Calculated properties

r2SCAN meta-GGA predicts that Sc3CS2 [Immm, #71] has a unscreened plasma energy of free electrons of 4.15 eV, a least unscreened plasma energy over polarisations of 3.63 eV, a lowest plasmon of 1.45 eV, a width of clear window above plasmon of 0.28 eV, a sunlight absorbed by an opaque piece of 59 % and a daylight through a 10 nm film of 51 %.

r2SCAN+U predicts that Li3CoMnO6 [C2] has a magnetisation of 0.12 T.

r2SCAN meta-GGA gives the IrNb(001) surface [Pmma, #51] (outermost layer Nb, subsurface 2 Ir) a work function of 4.32 eV.

r2SCAN+rVV10 gives TcCu2Cl6 [R-3, #148] a quadrupole coupling size (Tc) of 1.54 MHz, a highest NQR line (Tc) of 0.248 MHz, a field gradient Vzz (Cl) of 12.9 ×10²¹ V/m², a field gradient's asymmetry (Cl) of 0.73, a quadrupole coupling size (Cl) of 25.6 MHz and a highest NQR line (Cl) of 13.9 MHz.